Computed values

crystal; space group; case; functional; remark; result
Al₂InPAs₂; I4̄m2, No. 119; -; DFT-r2SCAN; -; calculated band gap 1.70 eV
Al₃CuCo₂Zr₃; P6̄2m, No. 189; -; DFT-r2SCAN; -; "mean Bader basin volume (Zr) 14.5 Å³; mean Bader basin volume (Co) 20.0 Å³; mean Bader basin volume (Cu) 23.2 Å³; mean Bader basin volume (Al) 12.6 Å³"
Sr3CaF8; I4/mmm; neutral Sr vacancy (site 2 of 2), 48-atom cell; DFT-r2SCAN; -; "net spin moment of the cell 2 μB; largest spin moment on one atom 0.202 μB"
Mn2PtGa; P4/mmm; -; DFT-r2SCAN; -; "states at the Fermi level per eV per atom of its element (Mn 3d) 0.37; states at the Fermi level per eV per atom of its element (Pt 5d) 0.17; states at the Fermi level per eV per atom of its element (Ga 4s) 0.045; states at the Fermi level per eV per atom of its element (Ga 4p) 0.38"
In₆Cu₆Y; Immm, No. 71; -; DFT-r2SCAN; -; resistivity times mean free path along worst axis 20.3 ×10⁻¹⁶ Ω m²
CdSiN₂; I4̄2d, No. 122; -2.4% (001) biaxial strain; SOGGA; without LO-TO splitting; top optical phonon 920 cm⁻¹
amorphous Hf50W27La23 oxide; -; -; r²SCAN+rVV10; "a learned potential made the glass; this method failed its lab check; its conductivities tend to be low"; Allen-Feldman thermal conductivity (600 K) 0.768 W/(m K)
Pa3Ru2RhGa3; P-62m; -; DFT-r2SCAN; -; "unscreened plasma energy of free electrons 2.28 eV; least unscreened plasma energy over polarisations 1.99 eV; lowest plasmon 15.99 eV; sunlight absorbed by an opaque piece 44 %; daylight through a 10 nm film 19 %; width of hyperbolic range 0.00 eV"
Sc₂Y; Cm, No. 8; -; DFT-r2SCAN; -; "nearest neighbours (Y–Sc) 3.33 Å; nearest neighbours (Sc–Sc) 3.34 Å"
InZn₃Ba₄; I4/mmm, No. 139; -; DFT-r2SCAN; -; "permittivity at 633 nm (ε1) -7.1; permittivity at 633 nm (ε2) 14"
CuNi₄Ti; F4̄3m, No. 216; -; DFT-r2SCAN; -; "field gradient Vzz (Ti) 0.00 ×10²¹ V/m²; field gradient Vzz (Ni) -2.03 ×10²¹ V/m²; field gradient's asymmetry (Ni) 0.00; quadrupole coupling size (Ni) 7.95 MHz; highest NQR line (Ni) 3.97 MHz; field gradient Vzz (Cu) 0.00 ×10²¹ V/m²"
RhGaCa₂O₆; P2₁/c, No. 14; -; DFT-r2SCAN; -; "mean Bader basin volume (Ca) 11.1 Å³; mean Bader basin volume (Ga) 6.8 Å³; mean Bader basin volume (Rh) 10.1 Å³; mean Bader basin volume (O) 12.0 Å³"